[r2SCAN+rVV10] SrInP [Pnma, No. 62]: total spin moment = 0.00 μB/formula unit
[r2SCAN+U] CsV2O5 [Ama2, No. 40]: total magnetic moment per formula unit = 0.00 μB
[r2SCAN+D4] Y3C [Immm, No. 71]: total spin moment = 0.00 μB per formula unit
[DFT (r2SCAN)] SrAlSbTe4 [Imma, No. 74]: net magnetic moment = 0.00 μB per formula unit
[DFT (r2SCAN)] Hf3Ni7 [P-1, No. 2]: total magnetic moment per formula unit = 0.00 μB
[r2SCAN+rVV10] GePSe [Pnna, No. 52]: magnetic moment = 0.00 μB per formula unit
[hybrid DFT (HSE06)] vanadium(IV) oxide sulfate [P4/nmm, No. 129] (remark: the magnetic order is undecided): total magnetic moment = 1.00 μB per formula unit
[PBE+U] KNaFeF5 [C2/m, No. 12]: total magnetic moment = 0.00 μB per formula unit
[DFT-LDA] NiMnV2O7 [C2, No. 5] (remark: other calculations of this phase find no net moment): net moment m per formula unit = 6.54 μ_B
[DFT (r2SCAN)] ThCu2Sn [P6_3/mmc, No. 194]: magnetic moment = 0.00 μB/formula unit
[r2SCAN+U] MgFeV2O8 [P-1, No. 2]: net magnetic moment = 0.00 μB per formula unit
[r2SCAN+rVV10] Th2O2NCl [Pmmn, No. 59]: magnetic moment = 0.00 μB per formula unit